We ran HSEsol on Hf2ZrGeO8 (I-42m) and found that its cell volume V is 254.2 Å³ and its number of formula units Z is 2.

When ScNiMg (P-62m, no. 189) is calculated with r2SCAN+rVV10, the cell volume V (Z = 3) is 156.2 Å³ and the volume per atom is 17.36 Å³.

We ran HSE06 hybrid DFT on InAl2B2N5 (Imm2, no. 44) and found that its cell volume (20 atoms) is 182.4 Å³ and its volume per atom is 9.119 Å³.

We ran TM on BaRhNiGa2 (I-4m2, no. 119) and found that its unit cell volume (Z = 2) is 197.2 Å³.

We ran r2SCAN+rVV10 on CdSiAsP (I2_12_12_1, no. 24) and found that its volume of the conventional unit cell is 357.0 Å³, its number of atoms in the cell is 16 and its volume per atom is 22.31 Å³.

We ran PBE+D3(BJ) on TaWSe3Te (P3m1) and found that its cell volume V (Z = 1) is 130.0 Å³.

When ThCr2Si2-type BaRu2As2 (I4/mmm, no. 139) is calculated with GGA-PBE, the unit-cell volume is 217.0 Å³ and the number of formula units Z is 2.

When LiCuVF6 (P312, no. 149) is calculated with GGA-PBEsol, the unit cell volume (9 atoms) is 94.59 Å³.

When Hf2ZrTaN4 (Pmm2) is calculated with PET-MAD-S 1.6 (machine-learned potential), the conventional cell volume (Z = 1) is 90.90 Å³ and the volume per atom is 11.36 Å³.

When SrIn2GeO6 (Cmc21) is calculated with r2SCAN meta-GGA, the unit cell volume is 564.8 Å³ and the number of atoms in the cell is 40.

We ran r2SCAN meta-GGA on Ho2Mn2C3 (C2/m, no. 12) and found that its unit cell volume is 183.8 Å³ and its number of formula units Z is 2.

We ran r2SCAN meta-GGA on SrCaZn2O4 (Pmn2_1, no. 31) and found that its cell volume (16 atoms) is 206.9 Å³.